Simulation summary

Q: What does r2SCAN give for La4Au in I4/mmm, No. 139?
A: The energy above hull is 13 meV/atom, the cohesive energy is 4.20 eV/atom, the states at Fermi level is 0.98 per eV per atom, the unenhanced Sommerfeld coefficient is 11.55 mJ/(mol K²), the density is 7.37 g/cm³ and the formation energy with spin-orbit coupling is -0.373 eV/atom.

Q: What does r2SCAN give for Th2Rh3IrSi4 in P-4m2, No. 115?
A: The energy above hull is 12 meV/atom, the cohesive energy is 6.54 eV/atom, the states at Fermi level is 0.54 per eV per atom, the unenhanced Sommerfeld coefficient is 12.8 mJ/(mol K²), the density is 10.39 g/cm³ and the formation energy with spin-orbit coupling is -1.137 eV/atom.

Q: What does r2SCAN give for CaAu2 in Imma, No. 74?
A: The energy above hull is 0.0 meV/atom, the cohesive energy is 3.74 eV/atom, the states at Fermi level is 0.30 per eV per atom, the unenhanced Sommerfeld coefficient is 2.13 mJ/(mol K²), the density is 10.73 g/cm³ and the formation energy with spin-orbit coupling is -0.762 eV/atom.

Q: What does r2SCAN give for Zr3Ni2RhGa3 in P-62m?
A: The energy above hull is 20 meV/atom, the cohesive energy is 5.22 eV/atom, the states at Fermi level is 0.47 per eV per atom, the unenhanced Sommerfeld coefficient is 10.08 mJ/(mol K²) and the density is 8.08 g/cm³.